DFT results

We ran DFT (PBEsol) on Zn5Se4Te [R3m] and found that its wavenumber of the lowest-lying optical phonon at the Brillouin zone centre (negative if imaginary) is 33.27 cm-1, its average lattice thermal conductivity at room temperature is 11.19 W/(m K), its κ_lat ⊥ c at room temperature is 12.39 W/(m K) and its directionally averaged lattice thermal conductivity at room temperature without isotope scattering is 11.67 W/(m K). When tetragonal Li2AlF5 [P4/mmm] is calculated with DFT (PBEsol), the wavenumber of the lowest-lying optical phonon at the Brillouin zone centre (negative if imaginary) is -266.0 cm-1, the mean electronic dielectric constant ε_∞ is 1.874, the long-wavelength refractive index n_∞ averaged over polarisation directions is 1.369 and the Δn (n_e − n_o) is 0.028. We ran r2SCAN+D3(BJ) on orthorhombic SiSe2 [Ibam] (at 6 GPa) and found that its wavenumber of the lowest-lying optical phonon at the Brillouin zone centre (negative if imaginary) is 93.16 cm-1. When tetragonal Sc2ZrTiCu8 [I4/mmm] is calculated with PET-OMat-S (machine-learned potential), the wavenumber of the lowest-lying optical phonon at the Brillouin zone centre (negative if imaginary) is 44.81 cm-1. We ran MACE-MPA-0 (machine-learned potential) on ScTa4Fe5 [P4/mmm] and found that its wavenumber of the lowest-lying optical phonon at the Brillouin zone centre (negative if imaginary) is 47.41 cm-1. We ran DFT (LDA) on orthorhombic Cu2ZnSiS2Se2 [Fmm2] (-3% biaxial strain in the (001) plane) and found that its wavenumber of the lowest-lying optical phonon at the Brillouin zone centre (negative if imaginary) is 72.73 cm-1. When trigonal KAsS2 [P-3m1] is calculated with DFT (PBEsol), the wavenumber of the lowest-lying optical phonon at the Brillouin zone centre (negative if imaginary) is 46.03 cm-1, the mean electronic dielectric constant ε_∞ is 10.15 and the long-wavelength refractive index n_∞ averaged over polarisation directions is 3.186. When trigonal RuPt2 [P-3m1] is calculated with DFT (r2SCAN), the wavenumber of the lowest-lying optical phonon at the Brillouin zone centre (negative if imaginary) is 75.87 cm-1. When tetragonal Hg3SeTe2 [I-4m2] is calculated with Stillinger-Weber (force field), the wavenumber of the lowest-lying optical phonon at the Brillouin zone centre (negative if imaginary) is 45.49 cm-1. When InGa3AlAs5 [R3m] is calculated with GFN1-xTB (tight binding), the wavenumber of the lowest-lying optical phonon at the Brillouin zone centre (negative if imaginary) is 22.31 cm-1. We ran DFT (PBEsol) on trigonal Ba3CaFe2S9 [P3m1] (remark: not the ground state) and found that its wavenumber of the lowest-lying optical phonon at the Brillouin zone centre (negative if imaginary) is -140.0 cm-1. We ran GFN1-xTB (tight binding) on tetragonal InGa2P3 [I-4m2] (at 4 GPa) and found that its wavenumber of the lowest-lying optical phonon at the Brillouin zone centre (negative if imaginary) is 60.58 cm-1. We ran Stillinger-Weber (force field) on rhombohedral Cd3Zn4Se7 [R3m] (+2% biaxial strain in the (0001) plane) and found that its wavenumber of the lowest-lying optical phonon at the Brillouin zone centre (negative if imaginary) is 25.54 cm-1. We ran DFT (PBEsol) on ilmenite-type ZnGeO3 [R-3] (-1.2% biaxial strain in the (0001) plane) and found that its wavenumber of the lowest-lying optical phonon at the Brillouin zone centre (negative if imaginary) is 129.5 cm-1, its mean electronic dielectric constant ε_∞ is 4.396, its long-wavelength refractive index n_∞ averaged over polarisation directions is 2.096 and its Δn (n_e − n_o) is -0.028. We ran DFT (PBEsol) on rhombohedral AlBN2 [R3m] (at 3 GPa) and found that its wavenumber of the lowest-lying optical phonon at the Brillouin zone centre (negative if imaginary) is 300.5 cm-1, its average lattice thermal conductivity at room temperature is 39.10 W/(m K), its κ_lat ⊥ c at room temperature is 35.77 W/(m K) and its directionally averaged lattice thermal conductivity at room temperature without isotope scattering is 39.66 W/(m K). We ran hybrid DFT (HSE06) on cubic PdNiSb [F-43m] and found that its wavenumber of the lowest-lying optical phonon at the Brillouin zone centre (negative if imaginary) is 136.5 cm-1. When HgBiP [R3m] is calculated with DFT (PBEsol), the wavenumber of the lowest-lying optical phonon at the Brillouin zone centre (negative if imaginary) is 36.74 cm-1. When 3R-GaSe (-2% uniaxial strain along [1-100]) is calculated with SevenNet-l3i5+D3(BJ) (machine-learned potential), the wavenumber of the lowest-lying optical phonon at the Brillouin zone centre (negative if imaginary) is 45.90 cm-1. We ran DFT (r2SCAN) on rhombohedral Sr4Te3 [R-3m] and found that its wavenumber of the lowest-lying optical phonon at the Brillouin zone centre (negative if imaginary) is 37.80 cm-1. We ran PET-OMAD-S (machine-learned potential) on orthorhombic Cu2SnTe3 [Imm2] (+3% biaxial strain in the (010) plane, other dimensions held) and found that its wavenumber of the lowest-lying optical phonon at the Brillouin zone centre (negative if imaginary) is 44.88 cm-1. When orthorhombic TiPt2 [Immm] is calculated with MEAM (force field), the wavenumber of the lowest-lying optical phonon at the Brillouin zone centre (negative if imaginary) is 110.2 cm-1. When orthorhombic NbInGa [Cmcm] is calculated with DFT (r2SCAN), the wavenumber of the lowest-lying optical phonon at the Brillouin zone centre (negative if imaginary) is 73.58 cm-1. We ran DFT (r2SCAN) on AlB2-type HfB2 (+2% uniaxial strain along [1-100], other dimensions held) and found that its wavenumber of the lowest-lying optical phonon at the Brillouin zone centre (negative if imaginary) is 427.9 cm-1. When In4AlPAs4 [I-4m2] is calculated with PET-OMAD-S (machine-learned potential), the wavenumber of the lowest-lying optical phonon at the Brillouin zone centre (negative if imaginary) is 44.86 cm-1, the average lattice thermal conductivity at room temperature is 13.93 W/(m K), the κ_lat ⊥ c at room temperature is 16.05 W/(m K) and the directionally averaged lattice thermal conductivity at room temperature without isotope scattering is 13.95 W/(m K). When BaCaSnO4 [Cmc21] is calculated with SevenNet-0 (machine-learned potential), the wavenumber of the lowest-lying optical phonon at the Brillouin zone centre (negative if imaginary) is -141.8 cm-1. When orthorhombic SrCaPt2Ga [Imm2] (-0.5% biaxial strain in the (010) plane) is calculated with DFT (PBEsol), the wavenumber of the lowest-lying optical phonon at the Brillouin zone centre (negative if imaginary) is 84.82 cm-1. When monoclinic Cd4SeTe3 [Pm] (-0.5% biaxial strain in the (001) plane) is calculated with DFT (PBEsol), the wavenumber of the lowest-lying optical phonon at the Brillouin zone centre (negative if imaginary) is 25.89 cm-1. When tetragonal MnGaGe [P4/nmm] (-1.2% biaxial strain in the (100) plane) is calculated with DFT (r2SCAN), the wavenumber of the lowest-lying optical phonon at the Brillouin zone centre (negative if imaginary) is 91.54 cm-1. When rhombohedral Ga2AsTe [R-3m] is calculated with DFT (r2SCAN), the wavenumber of the lowest-lying optical phonon at the Brillouin zone centre (negative if imaginary) is 49.30 cm-1. We ran DFT (PBEsol) on monoclinic Hg3S2Se [C2/c] and found that its wavenumber of the lowest-lying optical phonon at the Brillouin zone centre (negative if imaginary) is -38.35 cm-1. When Tl2H2I3Br [Fmm2] (+1% biaxial strain in the (001) plane) is calculated with HISS, the wavenumber of the lowest-lying optical phonon at the Brillouin zone centre (negative if imaginary) is -62.41 cm-1. When trigonal WCdInF6 [P312] is calculated with PET-OMat-S (machine-learned potential) (remark: doubtful: it relaxed to a cell whose proportions differ from the given one's by over 8%), the wavenumber of the lowest-lying optical phonon at the Brillouin zone centre (negative if imaginary) is 15.56 cm-1.